Ge₄Se₉ (#29), point defect Cl_Se, site at 0.15 0.34 0.48, multiplicity 4, Wyckoff letter a; r2SCAN+rVV10 with HSE06 band edges; (+/0) charge transition level above the VBM: 1.16 eV; (+/0) charge transition level below the CBM: 1.12 eV; (0/-) charge transition level above the VBM: 1.17 eV; (0/-) charge transition level below the CBM: 1.11 eV
Ga₂BaAs₂O₇ (#155); r2SCAN meta-GGA; F_vib including zero-point energy at 50 K: 63 meV atom⁻¹; F_vib including zero-point energy at 100 K: 60 meV atom⁻¹; F_vib including zero-point energy at 200 K: 45 meV atom⁻¹; F_vib including zero-point energy at 298 K: 23 meV atom⁻¹; F_vib including zero-point energy at 600 K: -80 meV atom⁻¹; F_vib including zero-point energy at 1000 K: -273 meV atom⁻¹
Cs₂O₈IBr (#119); DD-RSH-CAM; theoretical band gap E_g: 8.15 eV
FeNdBa₂O₆ (#225); r2SCAN+U (remark: 4f levels left out); theoretical Kane energy parameter of the lowest vertical band-to-band transition: 0.00 eV; theoretical blueshift of the optical absorption onset from the electronic band gap: 0.34 eV; Δn(589 nm): 0.024; 589 nm refractive index: 2.44
GeAs₂O₄ (#14), point defect Ge_As, 4e Wyckoff site, (x, y, z) = (0.27, 0.59, 0.71); HSE06 hybrid DFT (remark: further charges may be stable); (0/-) charge transition level above the VBM: 0.78 eV; (0/-) charge transition level below the CBM: 3.21 eV
cubic Y2O3 (Ia-3), F on O's site next to a vacancy of O; PBE0 (remark: F_O–v_O(-1) has rearranged away from the named sites); binding energy E_b (> 0 is attractive) for F_O⁻ + V_O⁰ ⇌ (F_O–V_O)⁻: 0.05 eV
CuRh₂Ta (#225); r2SCAN meta-GGA; ω_p: 3.52 eV; rms Fermi velocity ⟨v_F²⟩^(1/2): 5.25 ×10⁵ m/s; product of electrical resistivity ρ and carrier mean free path λ: 23.0 ×10⁻¹⁶ Ω m²
MnRu₂Ge (#225); LAK; formation energy from the elements: -0.37 eV per atom
bytízite (Cu₃SbSe₃), point defect Hᵢ, in the growth regime where the defect forms most readily; r2SCAN with HSE06 band edges; E_form at the VBM (q = +1): 1.09 eV; E_form at the VBM (q = -1): 2.20 eV
ZnAuMg₂ (#225); r2SCAN meta-GGA; mean Mg Bader volume: 5.9 Å^3; mean Au Bader volume: 34.2 Å^3; mean Zn Bader volume: 23.1 Å^3
Sn₄P₅N₃ (#146); GGA-PBEsol; formation energy from the elements: 0.12 eV per atom
TiAgNaRb₂Se₄ (#21), under an applied pressure of 2 GPa; r2SCAN+D3(BJ)-ATM (remark: without LO-TO splitting); maximum zone-center phonon frequency (no LO-TO splitting): 346 cm^-1